First-principles data

| Crystal | Space group | System | Functional | Result |
|---|---|---|---|---|
| InYGe | Cmcm | - | DFT-r2SCAN | interband ε2 at 3 eV 18; interband ε2 at 5 eV 7.0 |
| AuPt2Hf | P4/mmm | - | MACE-MPA-0 (machine-learned potential) | lowest ω_opt(Γ) (< 0 if imaginary) 85.89 1/cm |
| CuTa2F12 | P-1 | - | r²SCAN+rVV10 | magnetisation μ0M 0.059 T |
| C3IN | P21/m | under 1.5 GPa | LDA+SOC | lowest ω_opt(Γ) (< 0 if imaginary) 45.39 1/cm |